When RbZnAuTe2 (space group Cmme) is calculated with HSE06, the calculated least direct gap is 2.60 eV, the calculated band gap with spin-orbit coupling is 1.99 eV, the density is 5.81 g/cm³ and the energy above competing phases is 34 meV/atom.
We ran r2SCAN+rVV10 shifted to the HSE06 gap on Li$_{2}$Hf(BO$_{3}$)$_{2}$ (space group No. 147) and found that its refractive index at 589 nm (across c) is 1.74 and its refractive index at 589 nm (along c) is 1.67.
We ran r2SCAN+rVV10 on Sb4Se3S3 (space group P21/m) and found that its electrons per atom (filled shells, Sb 5s) is 1.9, its band centre from the valence band top (filled shells, Sb 5s) is -8.22 eV, its electrons per atom (filled shells, Sb 5p) is 2.4, its electrons per atom (filled shells, Se 4p) is 4.4, its band centre from the valence band top (filled shells, Se 4p) is -2.44 eV and its electrons per atom (filled shells, S 3p) is 4.6.
When TiNiIrZn (space group No. 119) is calculated with PBEsol + spin-orbit coupling, the plasma energy is 4.5 eV, the root mean square Fermi speed is 0.52 ×10⁶ m/s, the coupling weighted logarithmic mean phonon energy is 18 meV, the coupling weighted root mean square phonon energy is 22 meV, the lambda times mean square phonon energy is 110 meV² and the phonon energy below which half of lambda lies is 19 meV.
We ran r2SCAN on EuCo$_{2}$Ga$_{8}$ (space group No. 55) and found that its mean Bader basin volume (Eu) is 18.7 Å³, its mean Bader basin volume (Co) is 13.4 Å³ and its mean Bader basin volume (Ga) is 16.2 Å³.
We ran r2SCAN+rVV10 shifted to the HSE06 gap on Ba$_{3}$Se$_{4}$I$_{2}$ (space group No. 15) and found that its calculated onset above band gap is 0.18 eV, its onset of direct absorption at 10 per μm is 2.96 eV, its direct absorption at 589 nm is 0.00 per μm and its efficiency of an ideal solar cell 0.5 μm thick by direct absorption is 8.0 %.
When ZrPtAl (space group P-62m) is calculated with r2SCAN, the phonon energy below which half of the resistivity at 77 K lies is 11 meV.
When Ba$_{3}$Lu$_{2}$O$_{7}$ (space group No. 139) is calculated with r2SCAN, the unscreened plasma energy of free electrons is 2.11 eV, the least unscreened plasma energy over polarisations is 0.40 eV, the lowest plasmon is 1.46 eV, the width of clear window above plasmon is 0.00 eV, the plasmonic quality −ε1/ε2 at 633 nm is 0.69 and the sunlight absorbed by an opaque piece is 65 %.
We ran HSE06 on a lithium vacancy in Li3SmSb2 (space group P-3m1) (Wyckoff position 1a (0, 0, 0)) (remark: 4f levels left out) and found that its transition level above valence band (0/-1) is 0.00 eV and its transition level below conduction band (0/-1) is 0.07 eV.
We ran r2SCAN shifted to the HSE06 gap on KAg$_{2}$F$_{4}$ (space group No. 15) and found that its onset of direct absorption at 10 per μm is 1.73 eV and its efficiency of an ideal solar cell 0.5 μm thick by direct absorption is 24.3 %.
We ran r2SCAN+rVV10 on K2CuCrSe4 (space group Fddd) and found that its states at the Fermi level is 0.41 per eV per atom.
When Ta$_{3}$MoW$_{2}$B$_{6}$ (space group No. 5) is calculated with r2SCAN, the formation energy is -0.7 eV per atom.
When P on Si's site in Si2N2O (space group Cmc21) is calculated with HSE06 (remark: some electrons of P_Si(-3) may be the host's own), the metastable transition level above valence band (-2/-3) is 5.65 eV and the metastable transition level below conduction band (-2/-3) is 0.95 eV.
When AgPd(IO$_{3}$)$_{3}$ (space group No. 2) is calculated with r2SCAN, the electrons per atom (filled shells, Ag 4d) is 9.9, the band centre from the valence band top (filled shells, Ag 4d) is -1.40 eV, the electrons per atom (filled shells, Pd 4d) is 8.5, the band centre from the valence band top (filled shells, Pd 4d) is -1.62 eV, the electrons per atom (filled shells, I 5p) is 2.2 and the band centre from the valence band top (filled shells, I 5p) is -6.01 eV.
We ran SevenNet-l3i5 (machine-learned potential) on ordered HgS$_{0.2}$Se$_{0.8}$ (space group No. 139) and found that its volume is 24 Å³ per atom.
When CaMg$_{5}$AlGa (space group No. 15) is calculated with BEEF-vdW (remark: doubtful: it includes the strain energy of another functional's geometry), the energy of mixing from CaMg5Ga2 and CaMg5Al2 in the Immm structure is 7.251 meV/atom.
We ran r2SCAN on Ca$_{4}$ZnGa$_{2}$ (space group No. 166) and found that its colour CIELAB (L*) is 76, its colour CIELAB (a*) is -3, its colour CIELAB (b*) is -3 and its colour CIELAB (C*) is 4.
We ran HSE06 on CsRbHfSe$_{3}$ (space group No. 15) and found that its calculated least direct gap is 2.80 eV, its calculated band gap with spin-orbit coupling is 2.58 eV and its calculated least direct gap with spin-orbit coupling is 2.79 eV.
When ordered FeAsTe$_{0.5}$Se$_{0.5}$ (space group No. 2) is calculated with r2SCAN+rVV10, the calculated smallest direct gap is 0.889 eV.
When Mn$_{11}$Pd$_{21}$ (space group No. 123) is calculated with r2SCAN, the states at the Fermi level per eV per atom of its element (Mn 3d) is 0.18 and the states at the Fermi level per eV per atom of its element (Pd 4d) is 0.38.
We ran r2SCAN on ScInS$_{2}$ (space group No. 160) and found that its bulk modulus is 44 GPa.
When ordered Ba$_{0.25}$Sr$_{0.5}$Ca$_{0.25}$Te (space group No. 10) is calculated with r2SCAN+rVV10 shifted to the HSE06 gap, the refractive index at long wavelengths is 2.36, the electronic permittivity is 5.58, the refractive index at 589 nm is 2.55, the birefringence at long wavelengths is 0.004, the birefringence at 589 nm is 0.009 and the onset of direct absorption at 1 per μm is 2.93 eV.
When Sc3GeSe2 (space group Immm) is calculated with r2SCAN, the elastic constant (C11) is 153 GPa, the elastic constant (C12) is 29.9 GPa, the elastic constant (C13) is 63.4 GPa, the elastic constant (C22) is 206 GPa, the elastic constant (C23) is 30.6 GPa and the elastic constant (C33) is 148 GPa.
We ran PBEsol on CoCuAg$_{8}$ (space group No. 65) (remark: not the ground state; without LO-TO splitting) and found that its highest zone-center phonon frequency is 210 cm⁻¹.